crystal	space group	method	result
CaOsO4	I41/a	r2SCAN	unit-cell volume 310.1 Å³; number of formula units Z 4
BaGeP2Se6	P21	r²SCAN+rVV10	unit cell volume 544.6 Å³; number of formula units Z 2; volume per atom 27.23 Å³
ScFeIrRh	F-43m	r2SCAN	volume of the conventional unit cell 240.2 Å³; number of atoms in the cell 16; volume per atom 15.01 Å³
Cu$_{6}$PtNi	P$\bar{6}$m2	EAM (force field)	unit cell volume 93.28 Å³; number of atoms in the cell 8; volume per atom 11.66 Å³
MgSnP2	I-42d	r2SCAN	volume of the unit cell (16 atoms) 399.5 Å³
Bi$_{2}$TaSe$_{3}$	P3m1	PBE+D3(BJ)	volume of the unit cell 296.6 Å³; number of atoms in the cell 12
La$_{6}$PtZn$_{5}$	Cmmm	SevenNet-0 (machine-learned potential)	volume of the conventional unit cell 630.4 Å³; number of atoms in the cell 24
Na$_{3}$AlP$_{2}$	Ibam	vdW-DF3-opt2	conventional cell volume 533.3 Å³; number of atoms in the cell 24
MnFe$_{3}$	P4/mmm	r2SCAN	unit cell volume 48.56 Å³; number of atoms in the cell 4; volume per atom 12.14 Å³
GeCSi$_{6}$	Cmm2	PET-MAD-S 1.6 (machine-learned potential)	cell volume 300.5 Å³; number of atoms in the cell 16
YZr$_{2}$Rh$_{3}$	P4/mmm	r2SCAN	unit cell volume 111.6 Å³; number of atoms in the cell 6
KFeGeO$_{4}$	P6$_{3}$	r2SCAN	cell volume (Z = 2) 228.9 Å³; volume per atom 16.35 Å³
Fe2AlB2	Cmmm	PBE	cell volume 91.60 Å³; number of formula units Z 2
Sr$_{2}$Pd$_{6}$BP	R$\bar{3}$m	r2SCAN	conventional cell volume (hexagonal axes, Z = 3) 538.5 Å³
Ba$_{2}$Zn$_{2}$In	C2/c	r2SCAN	unit cell volume (20 atoms) 619.4 Å³
PtSbI	Pmmn	r²SCAN+D3	cell volume V (Z = 2) 176.9 Å³; volume per atom 29.49 Å³